We ran TPSS on CsCl-type ruthenium monosilicide and found that its cell volume V is 24.91 Å³, its number of formula units Z is 1 and its volume per atom is 12.46 Å³. When La6N5 (space group No. 166) is calculated with r²SCAN+rVV10, the conventional cell volume (hexagonal axes) is 674.9 Å³, the number of formula units Z is 3 and the volume per atom is 20.45 Å³. When In2GeTe (space group No. 122) is calculated with HISS+SOC, the volume of the conventional unit cell is 513.3 Å³ and the number of formula units Z is 4. We ran r²SCAN+rVV10 on Sc2SiSe5 (space group No. 12) and found that its unit cell volume (Z = 4) is 781.1 Å³. When Ti4PtZn (space group C2/m) is calculated with SevenNet-0 (machine-learned potential), the volume of the unit cell (Z = 2) is 194.6 Å³ and the volume per atom is 16.22 Å³. When β-Ga2Se3 (space group Cc) is calculated with DFT-r2SCAN, the cell volume V (Z = 4) is 505.0 Å³. When WGeSi (space group No. 107) is calculated with DFT-PBEsol, the cell volume is 85.01 Å³ and the number of formula units Z is 2. We ran DFT-r2SCAN on Ga3Ir2Sc2Ge (space group No. 8) and found that its unit cell volume (Z = 2) is 266.6 Å³ and its volume per atom is 16.66 Å³. When PdLaSi (space group No. 194) is calculated with DFT-r2SCAN, the unit cell volume is 135.2 Å³ and the number of atoms in the cell is 6. We ran EAM (force field) on AlW2Ti3 (space group No. 123) (remark: doubtful: it relaxed to a cell whose proportions differ from the given one's by over 8%) and found that its cell volume V (Z = 1) is 102.2 Å³. We ran DFT-PBEsol on LaTi2CoIr (space group Cmcm) and found that its volume of the unit cell (Z = 4) is 364.9 Å³. When IrSr3O6 (space group No. 1) is calculated with DFT-r2SCAN, the unit cell volume is 852.0 Å³, the number of formula units Z is 6 and the volume per atom is 14.20 Å³. When wurtzite SiGe is calculated with Tersoff (force field), the cell volume V is 85.09 Å³, the number of formula units Z is 2 and the volume per atom is 21.27 Å³. We ran DFT-r2SCAN on Sc8IrSn2 (space group C2/m) and found that its unit-cell volume (22 atoms) is 503.1 Å³. When S3O4F6 (space group No. 8) is calculated with r²SCAN+D4, the unit cell volume (26 atoms) is 369.5 Å³. When CsS2O6 (space group No. 227) is calculated with DFT-r2SCAN, the volume of the conventional unit cell is 792.7 Å³ and the number of atoms in the cell is 72.